First-principles data

[r2SCAN] CaGe(SO₄)₃ (space group R3c): highest phonon frequency = 1378 cm-1, mean phonon frequency = 521 cm-1, Debye temperature of the mean phonon frequency = 999 K, widest phonon gap = 165 cm-1, zero point energy = 96.8 meV/atom, isochoric specific heat at 298 K = 0.668 J/(g K)
[r2SCAN] LiTiO(AsO₄) (space group Pnma): highest phonon frequency = 997 cm-1, highest longitudinal phonon frequency at gamma = 997 cm-1, mean phonon frequency = 410 cm-1, Debye temperature of the mean phonon frequency = 786 K, widest phonon gap = 166 cm-1, zero point energy = 76.2 meV/atom
[r2SCAN] Hf (space group P63/mmc): highest phonon frequency = 136 cm-1, mean phonon frequency = 96 cm-1, Debye temperature of the mean phonon frequency = 185 K, widest phonon gap = 0 cm-1, zero point energy = 17.9 meV/atom, isochoric specific heat at 298 K = 0.137 J/(g K) [lab value: Hf (phase not stated): Debye temperature 252 K (mostly from low-temperature calorimetry)]
[r2SCAN] Mo₂Ga₂C (space group P6₃/mmc): highest phonon frequency = 657 cm-1, mean phonon frequency = 258 cm-1, Debye temperature of the mean phonon frequency = 495 K, widest phonon gap = 233 cm-1, zero point energy = 48.0 meV/atom, isochoric specific heat at 298 K = 0.310 J/(g K)
[r2SCAN] ordered Ge₀.₁₂₅Si₀.₈₇₅ (space group P4̄3m): highest phonon frequency = 507 cm-1, mean phonon frequency = 318 cm-1, Debye temperature of the mean phonon frequency = 611 K, widest phonon gap = 0 cm-1, zero point energy = 59.2 meV/atom, isochoric specific heat at 298 K = 0.598 J/(g K)
[r2SCAN] Ti2Si (space group P-62m): highest phonon frequency = 496 cm-1, mean phonon frequency = 265 cm-1, Debye temperature of the mean phonon frequency = 508 K, widest phonon gap = 54 cm-1, zero point energy = 49.3 meV/atom, isochoric specific heat at 298 K = 0.523 J/(g K)
[r2SCAN+U] A-site-ordered perovskite LaMn₃Cr₄O₁₂: highest phonon frequency = 692 cm-1, highest longitudinal phonon frequency at gamma = 678 cm-1, mean phonon frequency = 390 cm-1, Debye temperature of the mean phonon frequency = 748 K, widest phonon gap = 30 cm-1, zero point energy = 72.6 meV/atom
[r2SCAN+rVV10] Ba₂Ca₂BiPO (space group I4mm): highest phonon frequency = 380 cm-1, highest longitudinal phonon frequency at gamma = 355 cm-1, mean phonon frequency = 156 cm-1, Debye temperature of the mean phonon frequency = 299 K, widest phonon gap = 0 cm-1, zero point energy = 29.0 meV/atom
[r2SCAN+rVV10] Hg₄Te₂SeS (space group I4̄2m) (remark: has imaginary modes; may be too low, without LO-TO splitting): highest phonon frequency = 244 cm-1
[r2SCAN+U] FeSb₂O₆ (space group P4₂/mnm) (remark: may be too low, without LO-TO splitting): highest phonon frequency = 777 cm-1
[r2SCAN] CdGaON (space group Pca21): highest phonon frequency = 704 cm-1, highest longitudinal phonon frequency at gamma = 704 cm-1, mean phonon frequency = 336 cm-1, Debye temperature of the mean phonon frequency = 644 K, widest phonon gap = 45 cm-1, zero point energy = 62.5 meV/atom
[r2SCAN+U] Fe₂Ge₃O₈ (space group C2/m): highest phonon frequency = 784 cm-1, mean phonon frequency = 402 cm-1, Debye temperature of the mean phonon frequency = 770 K, widest phonon gap = 13 cm-1, zero point energy = 74.7 meV/atom, isochoric specific heat at 298 K = 0.512 J/(g K)
[r2SCAN+U] Ca₆MnO₈ (space group Fm3̄m): highest phonon frequency = 580 cm-1, highest longitudinal phonon frequency at gamma = 579 cm-1, mean phonon frequency = 325 cm-1, Debye temperature of the mean phonon frequency = 623 K, widest phonon gap = 0 cm-1, zero point energy = 60.4 meV/atom
[r2SCAN] CaP (space group P-62m): highest phonon frequency = 441 cm-1, mean phonon frequency = 211 cm-1, Debye temperature of the mean phonon frequency = 405 K, widest phonon gap = 49 cm-1, zero point energy = 39.2 meV/atom, isochoric specific heat at 298 K = 0.639 J/(g K)
[r2SCAN+U] MnVF₆ (space group P1̄): highest phonon frequency = 703 cm-1, highest longitudinal phonon frequency at gamma = 703 cm-1, mean phonon frequency = 280 cm-1, Debye temperature of the mean phonon frequency = 538 K, widest phonon gap = 61 cm-1, zero point energy = 52.2 meV/atom
[r2SCAN+U] CuNiInF₆ (space group P3̄1c) (remark: may be too low, without LO-TO splitting): highest phonon frequency = 450 cm-1
[r2SCAN] Pd₉Si₂ (space group Pnma): highest phonon frequency = 395 cm-1, mean phonon frequency = 162 cm-1, Debye temperature of the mean phonon frequency = 311 K, widest phonon gap = 33 cm-1, zero point energy = 30.2 meV/atom, isochoric specific heat at 298 K = 0.255 J/(g K)
[r2SCAN] KNa₂BN₂ (space group I4/mmm): highest phonon frequency = 1767 cm-1, highest longitudinal phonon frequency at gamma = 1766 cm-1, mean phonon frequency = 371 cm-1, Debye temperature of the mean phonon frequency = 711 K, widest phonon gap = 630 cm-1, zero point energy = 68.9 meV/atom
[r2SCAN] NaVO₂F₂ (space group P2₁): highest phonon frequency = 1095 cm-1, highest longitudinal phonon frequency at gamma = 1093 cm-1, mean phonon frequency = 341 cm-1, Debye temperature of the mean phonon frequency = 654 K, widest phonon gap = 121 cm-1, zero point energy = 63.4 meV/atom
[r2SCAN+U] Sr3Fe3TaSi2O14 (space group P321): highest phonon frequency = 1018 cm-1, highest longitudinal phonon frequency at gamma = 1008 cm-1, mean phonon frequency = 385 cm-1, Debye temperature of the mean phonon frequency = 738 K, widest phonon gap = 97 cm-1, zero point energy = 71.5 meV/atom
[r2SCAN+rVV10] Ba4SnSb4 (space group P42/nmc) (remark: may be too low, without LO-TO splitting): highest phonon frequency = 179 cm-1
[r2SCAN+rVV10] TlBiTe₂ (space group R3̄m): highest phonon frequency = 135 cm-1, highest longitudinal phonon frequency at gamma = 130 cm-1, mean phonon frequency = 70 cm-1, Debye temperature of the mean phonon frequency = 135 K, widest phonon gap = 0 cm-1, zero point energy = 13.1 meV/atom
[r2SCAN] YCuOSe (space group P4/nmm): highest phonon frequency = 600 cm-1, highest longitudinal phonon frequency at gamma = 581 cm-1, mean phonon frequency = 210 cm-1, Debye temperature of the mean phonon frequency = 403 K, widest phonon gap = 73 cm-1, zero point energy = 39.1 meV/atom
[r2SCAN] BaNp(PO4)2 (space group C2/c): highest phonon frequency = 1133 cm-1, highest longitudinal phonon frequency at gamma = 1131 cm-1, mean phonon frequency = 453 cm-1, Debye temperature of the mean phonon frequency = 868 K, widest phonon gap = 298 cm-1, zero point energy = 84.2 meV/atom